Computed values

SrMnO2I (Cmcm)
functional: r2SCAN+U
mh* along a: 0.61 mₑ
hole eff. mass (c direction): 0.72 mₑ

tantalum molybdenum carbide (Ta₄MoC₄) (#87)
functional: r²SCAN
number of electrons in occupied 5d states per Ta atom: 3.8
number of electrons in occupied 4d states per Mo atom: 5.2
centre of gravity of the occupied Mo 4d states with respect to the Fermi energy: -2.99 eV
number of electrons in occupied 2p states per C atom: 3.3
centre of gravity of the occupied C 2p states with respect to the Fermi energy: -5.11 eV

calcium tin sulfide (CaSn₃S₄) (#65)
functional: r²SCAN
G: 32.5 GPa
tensile modulus: 82.4 GPa
Poisson's coefficient ν: 0.27
density ρ: 4.46 g/cm3
bulk modulus: 59.3 GPa
elastic anisotropy index Aᵁ: 1.5

Ba₃Sb₂O₆ (#2), conduction-band electrons
functional: r2SCAN with spin–orbit coupling
Seebeck coefficient α for a doping density of 1e+18/cm³ at 900 K: -745 μV K⁻¹
Seebeck coefficient α for a doping density of 1e+19/cm³ at 900 K: -546 μV K⁻¹
Seebeck coefficient α for a doping density of 1e+20/cm³ at 900 K: -348 μV K⁻¹
Seebeck coefficient α for a doping density of 1e+21/cm³ at 900 K: -155 μV K⁻¹

LiCu2Ga4 (P4/mmm)
functional: r²SCAN
computed bandgap: 0.00 eV

sodium indium tungstate (#13)
functional: r²SCAN
total (electronic + ionic) dielectric constant: 11.8

rubidium bismuth indium fluoride (RbBiInF₆) (#216)
functional: G0W0@r2SCAN
G0W0 band narrowing at the Fermi level (r2SCAN starting point): -1 %
occupied bandwidth from G₀W₀ on top of r²SCAN: 0.61 eV
quasiparticle residue ZF at the Fermi surface in G₀W₀ starting from r2SCAN: 0.53

La-Mg-Cu compound La₃Mg₄Cu₄ (#71)
functional: r²SCAN
DOS at EF: 0.73 per eV per atom

Sr-Ag-Au-Zn compound Sr₂AgAu₆Zn (#12)
functional: r²SCAN
real part of the dielectric function at 633 nm: -7.5
Im(ε) at 633 nm: 19

ZrSeS on WSSe
functional: HSE06 with r2SCAN's spin-orbit shift
computed band gap Eg of WSSe: 1.904 eV
computed band gap Eg of ZrSeS: 1.376 eV

BaBiSbO₆ (#149)
functional: GGA-PBEsol
volume: 16.5 Å³ per atom

calcium lanthanum niobium oxide (Ca₂LaNbO₆) (#146), Ti atom occupying a Nb lattice site (TiNb)
functional: r2SCAN with HSE06 band edges
no. of unpaired electrons for defect charge +2: 1
no. of unpaired electrons for defect charge +1: 0.00
no. of unpaired electrons for defect charge 0: 1
no. of unpaired electrons for defect charge -1: 0.00

ordered In₀.₅Ga₀.₅ (#47)
functional: r²SCAN
hyperbolic spectral bandwidth Δ(ħω): 0.00 eV
mean imaginary part of the interband dielectric function from 800 to 2500 nm: 48

zirconium nickel silicide (Zr₂Ni₂Si) (#15)
functional: r²SCAN
nearest-neighbour bond length d(Ni–Si): 2.31 Å
nearest-neighbour bond length d(Zr–Ni): 2.71 Å

Rb2NaLiSe2 (P-4m2), on the lattice of Cs2NaLiSe2
functional: GGA-PBEsol
average nearest-neighbor distance: 3.105 Å
mean distance d_avg of the 9 nearest atoms from the Rb site: 3.608 Å

Ca-Cu-Al compound CaCu₂Al₃ (#191)
functional: r²SCAN
real part of the dielectric function at 633 nm: -8.2
Im(ε) at 633 nm: 28

Ba2NiO4 (I4/mmm)
functional: r²SCAN
G: 48 GPa
tensile modulus: 123 GPa

KCu(HSeO₃)₂Br (#13)
functional: r²SCAN
density of states effective mass for electrons: 11 mₑ
effective conduction band density of states (300 K): 9.7e+20 cm⁻³
CB1–CB2 separation within the CBM spin channel: 2.61 eV
hole effective mass: 1.9 mₑ
m*_DOS,h: 5.8 mₑ
VB effective density of states at 300 K: 3.5e+20 cm⁻³

Zn₂GeSiN₄ (#4), missing Ge atom (VGe), Δμ from equilibrium with the host's decomposition products
functional: r2SCAN with HSE06 band edges
formation energy in the +2 charge state with the Fermi level at the valence band maximum: 3.96 eV
formation energy in the +1 charge state with the Fermi level at the valence band maximum: 5.26 eV
formation energy in the 0 charge state with the Fermi level at the valence band maximum: 7.17 eV
formation energy in the -1 charge state with the Fermi level at the valence band maximum: 9.73 eV
formation energy in the -2 charge state with the Fermi level at the valence band maximum: 12.61 eV
formation energy in the -3 charge state with the Fermi level at the valence band maximum: 15.85 eV

ordered Mg₀.₅Cd₀.₅S (#160), (0001) in-plane biaxial strain of +0.75%
functional: HSE
computed direct band gap: 2.958 eV

Rh-Pd-Pt compound RhPd₃Pt₄ (#139)
functional: r²SCAN
Curie point temperature: 223 K
mean-field critical temperature: 318 K
θCW: 262 K
magnon bandwidth W: 705 meV

hafnium sulphate (#62), free holes
functional: HSE06 with spin–orbit coupling
remark: The holes are so heavy that they may hop rather than move in bands, which the calculation assumes
Seebeck coefficient α for a doping density of 1e+18/cm³ at 900 K: 864 μV K⁻¹
Seebeck coefficient α for a doping density of 1e+19/cm³ at 900 K: 666 μV K⁻¹
Seebeck coefficient α for a doping density of 1e+20/cm³ at 900 K: 467 μV K⁻¹
Seebeck coefficient α for a doping density of 1e+21/cm³ at 900 K: 269 μV K⁻¹

Sc2Ni2Cu (P4/mbm)
functional: r²SCAN
Vzz at the Sc nucleus: 2.24 ×10²¹ V/m²
electric field gradient asymmetry η at the scandium nucleus: 0.47
magnitude of CQ(Sc): 11.9 MHz
frequency of the uppermost Sc NQR line: 2.49 MHz
Vzz at the Ni nucleus: 5.67 ×10²¹ V/m²
electric field gradient asymmetry η at the nickel nucleus: 0.27

strontium arsenide (Sr₃As₄) (#43), Sn atom occupying an As lattice site (SnAs), 16b site (0.09, 0.5, 0.0)
functional: HSE
donor level (+1/0) above Ev: 0.07 eV
donor level (+1/0) below Ec: 1.07 eV
acceptor level (0/−1) above Ev: 0.60 eV
acceptor level (0/−1) below Ec: 0.54 eV